DFT results

Ca3Pd in Cmcm by DFT (r2SCAN) => mean atomic volume 31.7 Å³ per atom
FrMnInF6 in Imma by r²SCAN+U => hull distance 0.0 meV atom⁻¹, calculated density 5.07 g/cc, DFT+SOC formation energy -2.946 eV atom⁻¹
Cs2CoSeSF in Cm, uniaxially strained by +2% along [11-20], zero transverse strain by r²SCAN+rVV10 => hole effective mass (harmonic mean over directions) 2.325 m₀, E_strained − E_unstrained 2.715 meV atom⁻¹, axial stress under uniaxial loading (tensile positive) 1.864 GPa
Pd6Cu5In in Cmmm by DFT (r2SCAN) => mean atoms-in-molecules (AIM) basin volume for Pd 16.1 Å3, mean atoms-in-molecules (AIM) basin volume for Cu 11.2 Å3, mean atoms-in-molecules (AIM) basin volume for In 13.8 Å3
LiPrO2 in P21/c, hydrogen interstitial (H_i), in the growth limit that most favours this defect by r²SCAN with HSE06 band edges => defect formation energy at the valence band maximum (q = +1) -1.62 eV, defect formation energy at the valence band maximum (q = -1) 4.89 eV
La2Te4SeS in Amm2 by r²SCAN+rVV10 => shortest La–S distance 2.94 Å, shortest La–Se distance 2.98 Å, nearest-neighbour Te–Te distance 3.03 Å
(011) UH12C8O6 surface in P-1, H termination above C and 2 H, from the bulk band edges by hybrid DFT (HSE06) => valence band maximum below the vacuum level 8.21 eV
(100) CuAsTe surface in C2/m by the study of adsorption in HSE06 (starting from r²SCAN+rVV10's structures) => hydrogen adsorption energy calculated with the HSE06 hybrid functional 0.56 eV, chlorine adsorption energy calculated with the HSE06 hybrid functional 0.23 eV, HSE06 adsorption energy difference ΔE_H* − ΔE_Cl* 0.33 eV